r²SCAN gives Sc4Mg3Bi [C2/m] a calculated Eg^SOC of 0.00 eV.
r²SCAN gives NbVB8 [C2/m, #12] a lowest optical-branch frequency at the BZ center (negative for an imaginary mode) of 229.0 cm^-1.
In the lab, NdPO4 (monazite, P21/c) shows a refractive index of 1.793 (at 589 nm, least principal value, natural mineral). HSE predicts that NdPO4 [P6222] has a high-frequency dielectric constant ε∞ of 2.68, a refr. index of 1.64, a birefringence δ of 0.094, an electronic zero-frequency reflectivity R(0) of 0.058 and an electronic polarizability of 7.99 Å³ per formula unit.
r²SCAN predicts that the 121Sb Mössbauer spectrum of Nb2GaSb3 [P-4m2, #115] has a mean isomer shift δ with respect to InSb of 1.05 mm/s.
r2SCAN+U predicts that ScGaCr2O6 [R3, #146] (at 600 K) has a third- to second-order force ratio F3/F2 in percent at classical thermal displacements of 19, a percentage contribution of four-phonon processes to the scattering of heat-carrying phonons of 6 and a coherence contribution to lattice thermal conductivity in percent of 8.
r²SCAN predicts that ordered Ba0.625Sr0.375 [Cmmm, #65] has an E_coh per atom of 1.94 eV/atom and a density ρ of 3.22 g/cm³.
GFN1-xTB (tight binding) predicts that ordered In0.8Al0.2N [R3m, #160] has a Hill shear modulus of 32.32 GPa, a Hill-averaged Young's modulus of 85.37 GPa, a second-order elastic constant C11 of 124.7 GPa, a second-order elastic constant C12 of 57.80 GPa, a second-order elastic constant C13 of 54.17 GPa and a second-order elastic constant C33 of 133.2 GPa.
HSE gives GeTaTe4 [Cmc21, #36] a calculated band-gap energy of 0.00 eV.